DFT results

DFT-r2SCAN run on Tl₂Ni₃Se₄ (Fmmm) finished: vibrational contribution to the entropy at 50 K = 95.4 J/(mol K), vibrational contribution to the entropy at 100 K = 186.3 J/(mol K), vibrational contribution to the entropy at 200 K = 313.2 J/(mol K), vibrational contribution to the entropy at 298 K = 396.9 J/(mol K), vibrational contribution to the entropy at 600 K = 549.0 J/(mol K), vibrational contribution to the entropy at 1000 K = 663.3 J/(mol K)
r²SCAN+rVV10 run on CsSm2Ag3Te5 (Cmcm) finished: vibrational contribution to the entropy at 50 K = 113 J/(mol K), vibrational contribution to the entropy at 100 K = 255 J/(mol K), vibrational contribution to the entropy at 200 K = 430 J/(mol K), vibrational contribution to the entropy at 298 K = 537 J/(mol K), vibrational contribution to the entropy at 600 K = 727 J/(mol K), vibrational contribution to the entropy at 1000 K = 867 J/(mol K)
DFT-r2SCAN run on Nb₄N₅ (I4/m) finished: vibrational contribution to the entropy at 50 K = 8.1 J/(mol K), vibrational contribution to the entropy at 100 K = 37.8 J/(mol K), vibrational contribution to the entropy at 200 K = 103.5 J/(mol K), vibrational contribution to the entropy at 298 K = 163.8 J/(mol K), vibrational contribution to the entropy at 600 K = 297.0 J/(mol K), vibrational contribution to the entropy at 1000 K = 405.9 J/(mol K)
r²SCAN+U run on SrMg₁₄VO₁₆ (Pmmm) finished: vibrational contribution to the entropy at 50 K = 10 J/(mol K), vibrational contribution to the entropy at 100 K = 74 J/(mol K), vibrational contribution to the entropy at 200 K = 298 J/(mol K), vibrational contribution to the entropy at 298 K = 515 J/(mol K), vibrational contribution to the entropy at 600 K = 998 J/(mol K), vibrational contribution to the entropy at 1000 K = 1389 J/(mol K)